Computed values

ScHCl (R-3m, No. 166); r2SCAN+rVV10; V_zz(Sc) -0.43 ×10²¹ V/m²; asymmetry parameter of the electric field gradient at Sc 0.00; Sc NQCC (absolute value) 2.27 MHz; position of the highest-frequency peak in the scandium NQR spectrum 0.487 MHz; V_zz(H) 0.10 ×10²¹ V/m²; asymmetry parameter of the electric field gradient at H 0.00
In2O3(11−20) (corundum structure) with a Ni(001) overlayer; r2SCAN+rVV10 with HSE06 band edges; n-type Schottky barrier -0.55 eV
PbCeAg2Cl8 (P2/m); HSE06; calculated E_gap 1.15 eV
Bi substituting for Si at the NiSi(101)/Si(111) interface, areal density 0.97 × 10¹⁴ cm⁻²; r²SCAN (remark: an idealized interface; this method failed its lab check); impurity energy at the interface relative to the Si interior -0.99 eV; impurity segregation energy (interface minus bulk NiSi) -1.90 eV; electron Schottky barrier height shift, doped minus undoped 0.00 eV